First-principles data

[DFT (PBEsol)] NiAg₂Si (I4̄m2): lowest Γ-point phonon frequency excluding acoustic modes (imaginary reported as negative) = 58.94 cm^-1